First-principles data

Im-3m Nb(100) on I-42d MgGeP2(110)
functional: r²SCAN+rVV10
remark: this method failed a lab check: work of separation
work of interfacial separation: 3.60 J m-2